According to DFT-r2SCAN, Y$_{4}$SiAs$_{2}$S [P2/m] has an avg. Bader vol. (Y) of 15.7 Å3, an avg. Bader vol. (Si) of 33.8 Å3, an avg. Bader vol. (As) of 33.2 Å3 and an avg. Bader vol. (S) of 29.4 Å3.
At the r²SCAN+rVV10 level, C$_{36}$H$_{20}$Fe$_{4}$O$_{12}$P$_{2}$S$_{2}$ [P$\bar{1}$] shows an avg. Bader vol. (Fe) of 10.1 Å3, an avg. Bader vol. (H) of 6.3 Å3, an avg. Bader vol. (C) of 11.2 Å3, an avg. Bader vol. (P) of 13.5 Å3, an avg. Bader vol. (O) of 20.2 Å3 and an avg. Bader vol. (S) of 21.6 Å3.
At the DFT-r2SCAN level, Au$_{5}$GeBi [P4/mmm] shows an avg. Bader vol. (Au) of 20.7 Å3, an avg. Bader vol. (Ge) of 15.2 Å3 and an avg. Bader vol. (Bi) of 25.3 Å3.
According to DFT-r2SCAN, V$_{2}$AuGa [P4/mmm] has an avg. Bader vol. (V) of 11.6 Å3, an avg. Bader vol. (Au) of 21.8 Å3 and an avg. Bader vol. (Ga) of 15.0 Å3.
According to DFT-r2SCAN, ordered Ta0.5Nb0.5CuAl [Amm2, No. 38] has an avg. Bader vol. (Ta) of 17.7 Å3, an avg. Bader vol. (Nb) of 16.1 Å3, an avg. Bader vol. (Cu) of 15.7 Å3 and an avg. Bader vol. (Al) of 10.4 Å3.
According to r²SCAN+rVV10, CsAuCl2 [R-3m] has an avg. Bader vol. (Cs) of 38.8 Å3, an avg. Bader vol. (Au) of 36.5 Å3 and an avg. Bader vol. (Cl) of 33.6 Å3.
According to DFT-r2SCAN, Sc$_{2}$Ni$_{5}$As$_{3}$ [Cmc2$_{1}$] has an avg. Bader vol. (Sc) of 10.3 Å3, an avg. Bader vol. (Ni) of 12.9 Å3 and an avg. Bader vol. (As) of 17.7 Å3.
At the DFT-r2SCAN level, La$_{5}$InGa$_{4}$ [P4/mmm] shows an avg. Bader vol. (La) of 25.1 Å3, an avg. Bader vol. (In) of 34.4 Å3 and an avg. Bader vol. (Ga) of 29.1 Å3.
According to r²SCAN+rVV10, CaYbAsCl [R3m] has an avg. Bader vol. (Ca) of 14.4 Å3, an avg. Bader vol. (Yb) of 17.6 Å3, an avg. Bader vol. (As) of 37.3 Å3 and an avg. Bader vol. (Cl) of 31.0 Å3.
According to r²SCAN+rVV10, C10H22Cl4Cu2N2 [P21/c] has an avg. Bader vol. (N) of 10.1 Å3, an avg. Bader vol. (H) of 5.9 Å3, an avg. Bader vol. (Cu) of 15.4 Å3, an avg. Bader vol. (C) of 7.7 Å3 and an avg. Bader vol. (Cl) of 30.2 Å3.
According to DFT-r2SCAN, YCoBC [P4/nmm] has an avg. Bader vol. (Y) of 13.1 Å3, an avg. Bader vol. (Co) of 12.2 Å3, an avg. Bader vol. (B) of 7.2 Å3 and an avg. Bader vol. (C) of 16.1 Å3.
According to r²SCAN+rVV10, La$_{6}$Rh$_{2}$IrTe$_{3}$ [C2/m] has an avg. Bader vol. (La) of 23.1 Å3, an avg. Bader vol. (Rh) of 31.6 Å3, an avg. Bader vol. (Ir) of 33.2 Å3 and an avg. Bader vol. (Te) of 41.1 Å3.